{"formula": "K3Mn2S4", "sg": "C2/c", "xc": "r2SCAN+rVV10", "total spin moment [μB/formula unit]": 0.00}
{"formula": "rock-salt MnO", "xc": "AM05", "remark": "in its own antiferromagnetic order", "total spin moment [μB/formula unit]": 0.00}
{"formula": "fluorite-type MnF2", "xc": "DFT (r2SCAN)", "total spin moment [μB/formula unit]": 0.00}
{"formula": "Fe5Pt4Ni", "sg": "Pmmm", "xc": "DFT (PBEsol)", "total spin moment [μB/formula unit]": 16.09}
{"formula": "Ag-Co-Ir-Al compound AgCo3IrAl3", "sg": "P4mm", "xc": "EV93", "remark": "another spin order may be lower", "total spin moment [μB/formula unit]": 4.94}
{"formula": "SrNiMn2O6", "sg": "C2/m", "xc": "DFT (r2SCAN)", "remark": "another spin order may be lower", "total spin moment [μB/formula unit]": 8.01}
{"formula": "V3C2H", "sg": "R-3m", "xc": "DFT (PBEsol)", "total spin moment [μB/formula unit]": 0.00}
{"formula": "HfGeO4", "sg": "I41/a", "xc": "DFT (r2SCAN)", "total spin moment [μB/formula unit]": 0.00}
{"formula": "scandium tungsten silicide Sc3W2Si4", "sg": "Pnma", "xc": "DFT (r2SCAN)", "total spin moment [μB/formula unit]": 0.00}
{"formula": "RbPaS3", "sg": "Pm-3m", "xc": "HSEsol", "total spin moment [μB/formula unit]": 0.00}
{"formula": "manganese gallium carbide Mn3GaC", "sg": "Pm-3m", "xc": "DFT (r2SCAN)", "total spin moment [μB/formula unit]": 0.00}
{"formula": "CrNi5", "sg": "F-43m", "xc": "r2SCAN+rVV10", "remark": "not the ground state", "total spin moment [μB/formula unit]": 6.88}
{"formula": "orthorhombic perovskite NaMgF3", "xc": "DFT (r2SCAN)", "total spin moment [μB/formula unit]": 0.00}
{"formula": "LiNiSi4O10", "sg": "P2/c", "xc": "r2SCAN+U", "total spin moment [μB/formula unit]": 0.00}
{"formula": "indium protactinium oxide InPaO3", "sg": "Pm-3m", "xc": "hybrid DFT (HSE06)", "total spin moment [μB/formula unit]": 0.00}
{"formula": "sodium nickel silicide NaNiSi", "sg": "P4/nmm", "xc": "r2SCAN+rVV10", "total spin moment [μB/formula unit]": 0.00}
{"formula": "SbSe", "sg": "P-3m1", "xc": "rev-vdW-DF2", "total spin moment [μB/formula unit]": 0.00}
{"formula": "Cu3Au-type HfRh3", "xc": "OFR2", "total spin moment [μB/formula unit]": 0.00}
{"formula": "Ni-Co-Pt compound NiCoPt6", "sg": "P4mm", "xc": "DFT (PBE)", "remark": "not the ground state", "total spin moment [μB/formula unit]": 0.00}
{"formula": "cesium thallium telluride CsTlTe2", "sg": "C2/c", "xc": "r2SCAN+rVV10", "total spin moment [μB/formula unit]": 0.00}
{"formula": "Li-Y-In compound Li3YIn4", "sg": "R-3m", "xc": "DFT (r2SCAN)", "total spin moment [μB/formula unit]": 0.00}
{"formula": "Ti-Co-Ni compound TiCo2Ni", "sg": "P4/mmm", "xc": "optB88-vdW", "total spin moment [μB/formula unit]": 1.46}
{"formula": "Zr2Br3Cl", "sg": "P-6m2", "xc": "r2SCAN+rVV10", "total spin moment [μB/formula unit]": 0.00}
{"formula": "Ni-Pt-Ag compound NiPt5Ag2", "sg": "I4/mmm", "xc": "DFT (r2SCAN)", "total spin moment [μB/formula unit]": 2.03}
{"formula": "actinium zinc manganese oxide Ac2ZnMnO6", "sg": "C2/m", "xc": "r2SCAN+U", "total spin moment [μB/formula unit]": 0.00}
{"formula": "manganese gallium nitride Mn3GaN", "sg": "Pm-3m", "xc": "DFT (r2SCAN)", "total spin moment [μB/formula unit]": 10.64}
{"formula": "strontium manganese oxide Sr6MnO8", "sg": "Fm-3m", "xc": "r2SCAN+U", "total spin moment [μB/formula unit]": 0.00}
{"formula": "BaNbCN", "sg": "P4/nmm", "xc": "DFT (PBEsol)", "total spin moment [μB/formula unit]": 0.00}
{"formula": "MnTeO4", "sg": "I-4", "xc": "r2SCAN+U", "total spin moment [μB/formula unit]": 0.00}
{"formula": "Ti-Tc-Co compound Ti2TcCo", "sg": "Fm-3m", "xc": "DFT (r2SCAN)", "total spin moment [μB/formula unit]": 0.00}
{"formula": "CeTeCl", "sg": "P4/nmm", "xc": "PBEsol+SOC", "remark": "other calculations of this phase find no net moment", "total spin moment [μB/formula unit]": 0.92}
{"formula": "Tl3NbS4", "sg": "I-43m", "xc": "HSE06+D3", "total spin moment [μB/formula unit]": 0.00}